First-principles data

m-zirconium dioxide, +2.25% shear strain between [100] and [010] by vdW-DF2 => ΔE vs. the undeformed cell 2.236 meV atom⁻¹, σ_shear 2.336 GPa
Ag₂ZrCl₆ in R3̄, #148, -2% biaxial strain in the (0001) plane by DFT (LDA) => ΔE vs. the undeformed cell 2.563 meV atom⁻¹, average in-plane normal stress (+ tensile, − compressive) -0.937 GPa
Mn2FeCo in Amm2, -0.5% biaxial strain in the (001) plane by MEAM (force field) => ΔE vs. the undeformed cell 0.417 meV atom⁻¹, average in-plane normal stress (+ tensile, − compressive) -1.149 GPa
LiO (lithium peroxide) in P6̄2m, #189, +3% uniaxial strain along [1-100], other dimensions held by optB88-vdW => ΔE vs. the undeformed cell 3.696 meV atom⁻¹, applied uniaxial stress (σ > 0 for tension) 4.641 GPa
Ta2TiCo9 in P-3m1, -3% biaxial strain in the (0001) plane by PET-MAD-S 1.6 (machine-learned potential) => ΔE vs. the undeformed cell 37.78 meV atom⁻¹, average in-plane normal stress (+ tensile, − compressive) -18.83 GPa
Te₂PtS₆ in C2/m, #12, +1.5% uniaxial strain along [010], other dimensions held by optPBE-vdW => ΔE vs. the undeformed cell 1.762 meV atom⁻¹, applied uniaxial stress (σ > 0 for tension) 1.640 GPa
V₂Ru₃Zn in P4/mmm, #123, -2.4% uniaxial strain along [001] by HSE12 => ΔE vs. the undeformed cell 7.559 meV atom⁻¹, applied uniaxial stress (σ > 0 for tension) -7.710 GPa
NbMo₃Se₆Te₂ in P3m1, #156, -0.8% biaxial strain in the (0001) plane by rev-vdW-DF2 => ΔE vs. the undeformed cell 1.779 meV atom⁻¹, average in-plane normal stress (+ tensile, − compressive) -1.534 GPa
CaS in P63/mmc, +1% uniaxial strain along [11-20], other dimensions held by BEEF-vdW => ΔE vs. the undeformed cell 0.636 meV atom⁻¹, applied uniaxial stress (σ > 0 for tension) 0.972 GPa
α-Y2Si2O7 in P-1, +1% uniaxial strain along [001] by DFT (r2SCAN) => ΔE vs. the undeformed cell 0.579 meV atom⁻¹, applied uniaxial stress (σ > 0 for tension) 1.532 GPa
B19 WIr in Pmma, #51, +1.5% biaxial strain in the (100) plane, other dimensions held by PET-OMat-S (machine-learned potential) => ΔE vs. the undeformed cell 14.87 meV atom⁻¹, average in-plane normal stress (+ tensile, − compressive) 10.14 GPa
CdI2-type silicon disulfide, +1.2% shear strain between [11-20] and [0001] by optB88-vdW => ΔE vs. the undeformed cell 0.095 meV atom⁻¹, σ_shear 0.129 GPa